First-principles data

junction between InPSb (Sb fraction 0.4375) and InAs, strained to InAs (001) | HSE06 + SOC | band offset CBM(InAs) − CBM(InP<sub>0.5625</sub>Sb<sub>0.4375</sub>) -0.468 eV | band offset VBM(InP<sub>0.5625</sub>Sb<sub>0.4375</sub>) − VBM(InAs) 0.255 eV | computed E<sub>g</sub>(InP<sub>0.5625</sub>Sb<sub>0.4375</sub>) 0.513 eV | computed E<sub>g</sub>(InAs) 0.300 eV
RuAc<sub>2</sub>O<sub>5</sub> (#87) | r²SCAN | average volume of actinium atoms by Bader partitioning 21.6 Å^3 | average volume of ruthenium atoms by Bader partitioning 12.8 Å^3 | average volume of oxygen atoms by Bader partitioning 14.8 Å^3
Ti15Mn8Co8Ga (F-43m) | r²SCAN | magnetic moment per atom 0.00 Bohr magnetons per atom
GaPt<sub>3</sub>La<sub>3</sub> (#12) | r²SCAN | number of 4s electrons per gallium atom in filled states 1.2 | centre of gravity of the occupied Ga 4s states with respect to the Fermi energy -6.53 eV | number of 4p electrons per gallium atom in filled states 2.0 | centre of gravity of the occupied Ga 4p states with respect to the Fermi energy -2.99 eV
BiNa<sub>3</sub>O<sub>4</sub> (#13) | r²SCAN | highest polar longitudinal optical phonon frequency 592 cm-1
ZnSe(001) with a WNi<sub>4</sub> overlayer | r²SCAN | interfacial energy 1.53 J/m2
ordered Hg<sub>0.5</sub>Cd<sub>0.5</sub>Te<sub>0.5</sub>Se<sub>0.5</sub> (#24) | r2SCAN+rVV10 | average volume per atom 31.6 Å^3/atom
yttrium orthoaluminate (YAlO<sub>3</sub>) (#62), V<sub>O</sub>, Wyckoff position 4c at (0.48, 0.25, 0.58), growth conditions giving the defect its lowest formation energy | r2SCAN with HSE06 band edges (remark: further charges may be stable) | defect formation energy at mid-gap 0.98 eV